Computed values

crystal; space group; theory; width of hyperbolic range [eV]; mean interband ε2 from 800 to 2500 nm
MgRu2Si; Cmcm; r2SCAN; 0.31; 30
V2RhPt; #123; r2SCAN; 0.00; 32
BaPd3As2; C2/m; r2SCAN; 0.00; 36
La2IrAgGa; #11; r2SCAN; 0.00; 41
Sc2FeZn3; R-3m; r2SCAN; 0.00; 34
SrPd5Sn3; Cmcm; r2SCAN; 0.00; 42
AgZn14Ga; #38; r2SCAN; 0.00; 28
CaCu5In2; #71; r2SCAN; 0.00; 46
La4P2SeBr; #10; r2SCAN+rVV10; 0.07; 13
YMg2Rh; #63; r2SCAN; 0.00; 35
Mg2NiRh; #123; r2SCAN; 0.00; 32
SrSc2Zn9; #166; r2SCAN; 0.00; 46
YScIr2; #123; r2SCAN; 0.00; 48
Y3Zr3Rh9Si2; P-62m; r2SCAN; 0.00; 36
Pd4BiAs2; #136; r2SCAN; 0.00; 51
PdCd2In; P63/mmc; r2SCAN; 0.14; 16
PdPtGa4; #123; r2SCAN; 0.00; 18
Mg5Pd4Cu; #123; r2SCAN; 0.00; 26
Ti5PdZn2; I4/mmm; r2SCAN; 0.00; 48
Sr2NiIr3As4; P-4m2; r2SCAN; 0.00; 36
Ti6MnTe2; P-62m; r2SCAN; 0.00; 41
SrMg3In4; #123; r2SCAN; 0.00; 53
LiC12; #191; r2SCAN+rVV10; 0.00; 1.2
Ag2Zn4Ga5; #12; r2SCAN; 0.00; 91
LaCuZnAl2; #44; r2SCAN; 0.00; 30
Ba2Pd5Ga4; #69; r2SCAN; 0.00; 46
ZrNbMn; I4mm; r2SCAN; 0.00; 54
SrMg5In7; #44; r2SCAN; 0.00; 69
Mg3Ga4Ge2; #189; r2SCAN; 0.00; 35
MgAu2Al3; #26; r2SCAN; 0.00; 50
YCuAg2; #63; r2SCAN; 0.00; 32
PdAuAl2; #123; r2SCAN; 0.00; 14